{"compound": "Ca2MnWO6", "space_group": "R3, No. 146", "method": "r2SCAN+U", "F_vib(50 K) [meV atom⁻¹]": 62, "F_vib(100 K) [meV atom⁻¹]": 60, "F_vib(200 K) [meV atom⁻¹]": 51, "F_vib(298 K) [meV atom⁻¹]": 33, "F_vib(600 K) [meV atom⁻¹]": -57, "F_vib(1000 K) [meV atom⁻¹]": -234}
{"compound": "SrCaTi2N4", "space_group": "P4mm", "method": "r2SCAN", "F_vib(50 K) [meV atom⁻¹]": 66, "F_vib(100 K) [meV atom⁻¹]": 65, "F_vib(200 K) [meV atom⁻¹]": 56, "F_vib(298 K) [meV atom⁻¹]": 39, "F_vib(600 K) [meV atom⁻¹]": -49, "F_vib(1000 K) [meV atom⁻¹]": -220}
{"compound": "K2GdF5", "space_group": "Pnma, No. 62", "method": "r2SCAN", "F_vib(50 K) [meV atom⁻¹]": 38, "F_vib(100 K) [meV atom⁻¹]": 35, "F_vib(200 K) [meV atom⁻¹]": 19, "F_vib(298 K) [meV atom⁻¹]": -7, "F_vib(600 K) [meV atom⁻¹]": -129, "F_vib(1000 K) [meV atom⁻¹]": -350}
{"compound": "CaAu2(SO4)4", "space_group": "C2/m, No. 12", "method": "r2SCAN", "F_vib(50 K) [meV atom⁻¹]": 93, "F_vib(100 K) [meV atom⁻¹]": 91, "F_vib(200 K) [meV atom⁻¹]": 82, "F_vib(298 K) [meV atom⁻¹]": 67, "F_vib(600 K) [meV atom⁻¹]": -11, "F_vib(1000 K) [meV atom⁻¹]": -165}
{"compound": "MgIr2O6", "space_group": "P42/mnm, No. 136", "method": "r2SCAN", "F_vib(50 K) [meV atom⁻¹]": 78, "F_vib(100 K) [meV atom⁻¹]": 77, "F_vib(200 K) [meV atom⁻¹]": 70, "F_vib(298 K) [meV atom⁻¹]": 58, "F_vib(600 K) [meV atom⁻¹]": -14, "F_vib(1000 K) [meV atom⁻¹]": -164}
{"compound": "Ta3Co5B2", "space_group": "P4/mbm, No. 127", "method": "r2SCAN", "F_vib(50 K) [meV atom⁻¹]": 47, "F_vib(100 K) [meV atom⁻¹]": 45, "F_vib(200 K) [meV atom⁻¹]": 33, "F_vib(298 K) [meV atom⁻¹]": 11, "F_vib(600 K) [meV atom⁻¹]": -96, "F_vib(1000 K) [meV atom⁻¹]": -296}
{"compound": "Na4OsH6", "space_group": "R-3c, No. 167", "method": "r2SCAN", "F_vib(50 K) [meV atom⁻¹]": 116, "F_vib(100 K) [meV atom⁻¹]": 114, "F_vib(200 K) [meV atom⁻¹]": 104, "F_vib(298 K) [meV atom⁻¹]": 88, "F_vib(600 K) [meV atom⁻¹]": 11, "F_vib(1000 K) [meV atom⁻¹]": -138}
{"compound": "Cd(C2H6OS)2(SCN)2", "space_group": "P-1, No. 2", "method": "r2SCAN+rVV10", "F_vib(50 K) [meV atom⁻¹]": 184, "F_vib(100 K) [meV atom⁻¹]": 182, "F_vib(200 K) [meV atom⁻¹]": 172, "F_vib(298 K) [meV atom⁻¹]": 158, "F_vib(600 K) [meV atom⁻¹]": 89, "F_vib(1000 K) [meV atom⁻¹]": -42}
{"compound": "CrCoPt2", "space_group": "P4/mmm, No. 123", "method": "r2SCAN", "F_vib(50 K) [meV atom⁻¹]": 30, "F_vib(100 K) [meV atom⁻¹]": 26, "F_vib(200 K) [meV atom⁻¹]": 8, "F_vib(298 K) [meV atom⁻¹]": -22, "F_vib(600 K) [meV atom⁻¹]": -157, "F_vib(1000 K) [meV atom⁻¹]": -394}
{"compound": "TaVO4", "space_group": "C2/m, No. 12", "method": "r2SCAN+U", "F_vib(50 K) [meV atom⁻¹]": 71, "F_vib(100 K) [meV atom⁻¹]": 70, "F_vib(200 K) [meV atom⁻¹]": 63, "F_vib(298 K) [meV atom⁻¹]": 48, "F_vib(600 K) [meV atom⁻¹]": -33, "F_vib(1000 K) [meV atom⁻¹]": -195}
{"compound": "EuI2", "space_group": "Pbca", "method": "r2SCAN+rVV10", "F_vib(50 K) [meV atom⁻¹]": 11, "F_vib(100 K) [meV atom⁻¹]": 0.0, "F_vib(200 K) [meV atom⁻¹]": -37, "F_vib(298 K) [meV atom⁻¹]": -87, "F_vib(600 K) [meV atom⁻¹]": -284, "F_vib(1000 K) [meV atom⁻¹]": -605}
{"compound": "MnNbO3", "space_group": "P-1, No. 2", "method": "r2SCAN+U", "F_vib(50 K) [meV atom⁻¹]": 63, "F_vib(100 K) [meV atom⁻¹]": 62, "F_vib(200 K) [meV atom⁻¹]": 53, "F_vib(298 K) [meV atom⁻¹]": 37, "F_vib(600 K) [meV atom⁻¹]": -50, "F_vib(1000 K) [meV atom⁻¹]": -221}
{"compound": "Rb3MnH5", "space_group": "I4/mcm", "method": "r2SCAN", "F_vib(50 K) [meV atom⁻¹]": 80, "F_vib(100 K) [meV atom⁻¹]": 75, "F_vib(200 K) [meV atom⁻¹]": 57, "F_vib(298 K) [meV atom⁻¹]": 32, "F_vib(600 K) [meV atom⁻¹]": -78, "F_vib(1000 K) [meV atom⁻¹]": -276}